First-principles data

CsNaPuBr6 (#163) by r²SCAN+rVV10 -> n-type DOS effective mass 12 mₑ, effective density of states in the conduction band at 300 K 1e+21 per cm³, energy offset of the next same-spin conduction band 0.00 eV, energy separation to the opposite-spin conduction band minimum 1.13 eV, effective hole mass 5.6 mₑ, hole DOS mass m_dh 3.9 mₑ
(H3O)K(HSO4)2 (P21/c) by r2SCAN meta-GGA -> n-type DOS effective mass 0.57 mₑ, effective density of states in the conduction band at 300 K 1.1e+19 per cm³, energy distance from the lowest conduction band to the next 0.66 eV, effective hole mass 49 mₑ, hole DOS mass m_dh 21 mₑ, effective valence band density of states (300 K) 2.5e+21 per cm³
Ag3P11 (#8) by r2SCAN meta-GGA -> n-type DOS effective mass 1.7 mₑ, effective density of states in the conduction band at 300 K 5.5e+19 per cm³, energy distance from the lowest conduction band to the next 0.32 eV, effective hole mass 0.39 mₑ, hole DOS mass m_dh 0.41 mₑ, effective valence band density of states (300 K) 6.7e+18 per cm³
AgInSnSe4 (#82) by r²SCAN+rVV10 -> n-type DOS effective mass 0.14 mₑ, effective density of states in the conduction band at 300 K 1.3e+18 per cm³, energy distance from the lowest conduction band to the next 1.57 eV, effective hole mass 0.80 mₑ, hole DOS mass m_dh 2.0 mₑ, effective valence band density of states (300 K) 6.9e+19 per cm³
CsKSiO3 (P-1) by r2SCAN meta-GGA -> n-type DOS effective mass 0.44 mₑ, effective density of states in the conduction band at 300 K 7.2e+18 per cm³, energy distance from the lowest conduction band to the next 1.54 eV, effective hole mass 8.9 mₑ, hole DOS mass m_dh 9.9 mₑ, effective valence band density of states (300 K) 7.8e+20 per cm³
RbLaGe(CN2)4 (#82) by r2SCAN meta-GGA -> n-type DOS effective mass 1.2 mₑ, effective density of states in the conduction band at 300 K 3.3e+19 per cm³, energy distance from the lowest conduction band to the next 0.46 eV, effective hole mass 1.6 mₑ, hole DOS mass m_dh 1.6 mₑ, effective valence band density of states (300 K) 4.9e+19 per cm³
K3La(PO4)2 (#11) by r2SCAN meta-GGA -> n-type DOS effective mass 36 mₑ, effective density of states in the conduction band at 300 K 5.4e+21 per cm³, energy distance from the lowest conduction band to the next 0.00 eV, effective hole mass 12 mₑ, hole DOS mass m_dh 18 mₑ, effective valence band density of states (300 K) 1.9e+21 per cm³
Pr3Au3Bi4 (I-43d) by r²SCAN+rVV10 -> n-type DOS effective mass 0.63 mₑ, effective density of states in the conduction band at 300 K 1.3e+19 per cm³, energy distance from the lowest conduction band to the next 0.00 eV, effective hole mass 1.1 mₑ, hole DOS mass m_dh 6.3 mₑ, effective valence band density of states (300 K) 3.9e+20 per cm³
Ag2PbCl4 (C2/m) by r²SCAN+rVV10 -> n-type DOS effective mass 1.3 mₑ, effective density of states in the conduction band at 300 K 3.8e+19 per cm³, energy distance from the lowest conduction band to the next 0.26 eV, effective hole mass 1.7 mₑ, hole DOS mass m_dh 2.0 mₑ, effective valence band density of states (300 K) 7.2e+19 per cm³
Sr2CaSnH2 (Cmcm) by r²SCAN+rVV10 -> n-type DOS effective mass 0.34 mₑ, effective density of states in the conduction band at 300 K 5e+18 per cm³, energy distance from the lowest conduction band to the next 0.62 eV, effective hole mass 1.2 mₑ, hole DOS mass m_dh 2.6 mₑ, effective valence band density of states (300 K) 1e+20 per cm³
neptunium(IV) fluoride (#15) by r2SCAN meta-GGA -> n-type DOS effective mass 17 mₑ, effective density of states in the conduction band at 300 K 1.7e+21 per cm³, energy offset of the next same-spin conduction band 0.00 eV, hole DOS mass m_dh 20 mₑ, effective valence band density of states (300 K) 2.3e+21 per cm³, E(VB) − E(VB−1) in the spin channel of the valence-band maximum 0.02 eV
KAgNi2F6 (P4/mmm) by r²SCAN+U -> n-type DOS effective mass 0.65 mₑ, effective density of states in the conduction band at 300 K 1.3e+19 per cm³, energy offset of the next same-spin conduction band 1.25 eV, effective hole mass 5.0 mₑ, hole DOS mass m_dh 8.2 mₑ, effective valence band density of states (300 K) 5.9e+20 per cm³